First-principles data

When La3AsTe6 (space group Cmc21) is calculated with r2SCAN+rVV10, the average Bader volume of La is 23.9 Å³, the average Bader volume of As is 25.7 Å³ and the average Bader volume of Te is 43.9 Å³. When Mg5Ir3 (space group Cmmm) is calculated with r²SCAN, the average Bader volume of Mg is 5.5 Å³ and the average Bader volume of Ir is 32.6 Å³. We ran r2SCAN+rVV10 on CaPuTe2 (space group P-3m1) and found that its average Bader volume of Ca is 14.7 Å³, its average Bader volume of Pu is 24.2 Å³ and its average Bader volume of Te is 44.0 Å³. When Sr3I5Br (space group P2/m) is calculated with r2SCAN+rVV10, the average Bader volume of Sr is 20.6 Å³, the average Bader volume of I is 58.2 Å³ and the average Bader volume of Br is 44.2 Å³. We ran r²SCAN on La2YRu (space group Pnma) and found that its average Bader volume of La is 29.8 Å³, its average Bader volume of Y is 24.6 Å³ and its average Bader volume of Ru is 33.8 Å³. We ran r²SCAN on Hf6IrTe2 (space group P-62m) and found that its average Bader volume of Hf is 17.3 Å³, its average Bader volume of Ir is 26.8 Å³ and its average Bader volume of Te is 29.1 Å³. When RbAgZnTe2 (space group Cmme) is calculated with r2SCAN+rVV10, the average Bader volume of Rb is 31.3 Å³, the average Bader volume of Ag is 26.4 Å³, the average Bader volume of Zn is 16.0 Å³ and the average Bader volume of Te is 44.4 Å³. We ran r²SCAN on Ag2Pd3Se6 (space group C2/m) and found that its average Bader volume of Ag is 19.4 Å³, its average Bader volume of Pd is 15.9 Å³ and its average Bader volume of Se is 24.3 Å³.